Simulation summary

When a neutral Zn interstitial in InGaZnO4 (R3m) (28-atom cell, from the pure elements) is calculated with MACE-MPA-0+D3(BJ) (machine-learned potential), the ΔE$_f$ is 3.09 eV.

We ran HISS on A15 Mo3Sn (Pm-3n) (-3% biaxial strain in the (001) plane) and found that its calculated band gap is 0.00 eV.

We ran r2SCAN on orthorhombic NbNi$_3$Pd$_2$ (Cmmm, #65) and found that its nearest-neighbour Nb–Ni distance is 2.59 Å and its nearest-neighbour Ni–Pd distance is 2.59 Å.

We ran r2SCAN on monoclinic Y$_8$NiSn$_2$ (C2/m, #12) and found that its cell volume per atom is 28.1 A^3/atom.